Simulation summary

Crystal; Space group; System; Method; Remark; E_form (EF at midgap) [eV]
beta-Mg2V2O7; -; O interstitial, in the growth regime where the defect forms most readily; r2SCAN with HSE06 band edges; -; 2.48
GeS2; P4_2/nmc, no. 137; vacancy on the Ge sublattice, in the growth regime where the defect forms most readily; r2SCAN+rVV10 with HSE06 band edges; -; 2.05
InAsS3; Pnma, no. 62; N replacing S, Wyckoff 4c, x = 0.32, y = 0.25, z = 0.2, in the chemical potential limit that most favors the defect; r2SCAN+rVV10 with HSE06 band edges; -; 2.75
MgAs4; P4_12_12, no. 92; P replacing As, 8b position, fractional coordinates 0.02, 0.9, 0.13, optimal growth conditions for forming the defect; r2SCAN with HSE06 band edges; -; 0.12
perovskite SrHfS3; Pnma, no. 62; Al replacing Hf, in the growth regime where the defect forms most readily; r2SCAN with HSE06 band edges; further charges may be stable; 1.04
Bi4Ti3O12; Aea2, no. 41; vacancy on the Ti sublattice, Wyckoff site 4a, (x, y, z) = (0, 0, 0.46), atomic chemical potentials minimizing the defect formation energy; r2SCAN with HSE06 band edges; By its imaginary polar vibration the perfect crystal would distort at 0 K, and these numbers are for the undistorted form; 1.34
baddeleyite (ZrO2); -; N replacing O, 4e (0.43, 0.17, 0.66), under optimal growth conditions for forming this defect; r2SCAN with HSE06 band edges; further charges may be stable; 1.68
α-FeP4; P21/c; P vacancy, site 4e at 0.35 0.11 0.15, in the growth that favours it most; r2SCAN with HSE06 band edges; further charges may be stable; 2.82
Na8GeAs4; Fd-3m, no. 227; As-on-Ge antisite, in the growth regime where the defect forms most readily; r2SCAN with HSE06 band edges; further charges may be stable; 0.32
K2HfH6; P-62m, no. 189; Sc replacing Hf, μi fixed by the host's decomposition phases; r2SCAN with HSE06 band edges; further charges may be stable; 2.36
sinoite (Si2ON2); -; Ti replacing Si, in the growth regime where the defect forms most readily; r2SCAN with HSE06 band edges; -; 1.42
tellurite (TeO2); -; O interstitial, in the growth regime where the defect forms most readily; r2SCAN+rVV10 with HSE06 band edges; further charges may be stable; 1.62
BaMgTe2; Pnma; Te vacancy, site 4c at 0.13 0.25 0.75, in the growth that favours it most; r2SCAN+rVV10 with HSE06 band edges; -; 0.50
SrTe2F10; C2/c; interstitial F, in the growth that favours it most; r2SCAN+rVV10 with HSE06 band edges; -; 0.61
DyPS4; I4_1/acd, no. 142; Mg replacing Dy, Wyckoff site 8a, (x, y, z) = (0, 0.25, 0.38), atomic chemical potentials minimizing the defect formation energy; r2SCAN with HSE06 band edges; -; 0.56
Tl3SbS3; R3m, no. 160; N replacing S, in the growth regime where the defect forms most readily; r2SCAN+rVV10 with HSE06 band edges; further charges may be stable; 3.25